Simulation summary

At the r²SCAN+U level, Cr4Cu3CeO12 (space group #204) shows a cerium site moment of 0.04 μ_B.
According to r²SCAN+rVV10, PuTlGe2Br8 (space group #2) has a plutonium site moment of 4.80 μ_B.
At the r²SCAN level, PtPd2Ni4 (space group #65) shows a palladium site moment of 0.23 μ_B and a platinum site moment of 0.25 μ_B.
According to r²SCAN+U, VIn3F6 (space group #58) has a vanadium site moment of 1.53 μ_B.
According to r²SCAN, Ni2RhCu (space group Cm) has a rhodium site moment of 0.65 μ_B and a copper site moment of 0.05 μ_B.
At the r²SCAN level, NiRh3Pt4 (space group C2/m) shows a nickel site moment of 1.14 μ_B.
At the r²SCAN level, Co5MnHf6 (space group #65) shows a manganese site moment of 0.26 μ_B.
At the r²SCAN level, V4AmY3O16 (space group #21) shows an americium site moment of 5.40 μ_B.
According to r²SCAN, Mn2ZnS4 (space group #227) has a manganese site moment of 3.83 μ_B and a sulfur site moment of -0.06 μ_B.
According to r²SCAN+rVV10, SrNpBr6 (space group C2/m) has a neptunium site moment of 2.96 μ_B.
According to r²SCAN+U, CaLa2CoO6 (space group P-1) has a cobalt site moment of 1.01 μ_B.
According to r²SCAN, RhCuAgO4 (space group #74) has a silver site moment of 0.12 μ_B, a copper site moment of -0.20 μ_B and a rhodium site moment of 0.48 μ_B.